r2SCAN predicts that a (100)-oriented NaNi4Cd8 surface (I4/mmm, No. 139) (no spin) has an E_surf of 0.9 J m⁻².

r2SCAN gives the (0001) surface plane of niobium monophosphide (NbP) (P-6m2, No. 187) (top layer a half-occupied layer of P, then Nb) an E_surf of 2.9 J m⁻².

r2SCAN predicts that the (010) surface of Na3LiMo6Se8 (P-1) has an E_surf of 0.4 J m⁻².

r2SCAN gives a (101)-oriented BaAl4Sb2O12 surface (I4/m, No. 87) (top layer Al, then 2 O) an E_surf of 1.7 J m⁻².

r2SCAN predicts that a (011)-oriented ordered W0.25Mo0.75 surface (Immm, No. 71) (top layer a half-occupied layer of Mo, then Mo and W) has an E_surf of 3.5 J m⁻².

r2SCAN+rVV10 gives the (010) surface of NaErCl4 (P2/c) (ending in 2 Cl over Na) an E_surf of 0.2 J m⁻².

r2SCAN gives a (211)-oriented Li3AgTa2Nb2O12 surface (Pn-3, No. 201) (remark: perhaps lowered by a distortion) an E_surf of 1.2 J m⁻².

r2SCAN gives a (110)-oriented Ni3Zn surface (I4/mmm, No. 139) an E_surf of 2.2 J m⁻².

r2SCAN gives a (11-21)-oriented PrPdZn surface (P-62m, No. 189) an E_surf of 1.0 J m⁻².

r2SCAN gives a (100)-oriented D0a Cu3Al surface an E_surf of 1.5 J m⁻².

r2SCAN predicts that a (021)-oriented Zr2W3Si4 surface (Pnma, No. 62) has an E_surf of 2.2 J m⁻².

PET-OMat-S (machine-learned potential) gives a (010)-oriented MnPt2Zn8 surface (Immm, No. 71) (7.0 Å film) (remark: not the ground state) an E_surf of 0.8 J m⁻².

r2SCAN predicts that a (001)-oriented Zn2SnS4 surface (I-4, No. 82) has an E_surf of 0.6 J m⁻².

r2SCAN gives a (110)-oriented ordered Sr0.5Ca2.5Zn2 surface (P4/mmm, No. 123) (5.2 Å film) an E_surf of 0.6 J m⁻².

r2SCAN+rVV10 predicts that a (01-12)-oriented CsCa2NH2 surface (P-3m1, No. 164) has an E_surf of 0.4 J m⁻².

r2SCAN predicts that the (001) surface of CsAgBr2 (Cmcm) has an E_surf of 0.1 J m⁻².